Simulation summary

According to r²SCAN, SrMg3Ir2 in No. 191 has a wavelength of the dip in reflectivity of 740 nm and a reflectance R(λ_dip) of 47 %. According to r²SCAN, alpha-ThNi2P2 has a wavelength of the dip in reflectivity of 600 nm and a reflectance R(λ_dip) of 41 %.